Task: estimate the r²SCAN+U+rVV10 and HSE06 result for rubidium vanadium bromide (Rb3V2Br9) (P63/mmc, No. 194).
Answer: high-frequency relative permittivity 3.45, lattice contribution to the permittivity ε_latt 3.47, refractive index n 1.86, double refraction 0.010, reflectivity below the band gap 0.090 and high-frequency polarizability α∞ 46.3 Å³ per formula unit